Task: estimate the r2SCAN+rVV10 result for amorphous Si0.79B0.21O0.948N0.632 (remark: a learned potential made the glass).
Answer: compressional wave velocity 7.83 km/s and S-wave velocity 4.53 km/s

Task: estimate the r2SCAN+rVV10 result for a rock-salt LiF(100)/trigonal La2O2Se(01-11) junction.
Answer: ideal work of separation (W_sep) 0.381 J m-2, shortest interatomic distance across the interface 1.99 Å and interfacial dipole energy -0.467 eV